Simulation summary

Within r²SCAN, orthorhombic Zr-Ta compound Zr3Ta (Pmmn) is found to have an energy above the hull (EAH) of 126 meV per atom, a cohesive energy of 6.13 eV/atom, a DOS at the Fermi level of 0.86 per eV per atom, a bare electronic specific heat coefficient γ of 8.12 mJ/(mol K²), a ρ of 8.67 g/cm³ and a ΔH_f (incl. SOC) of 0.122 eV/atom.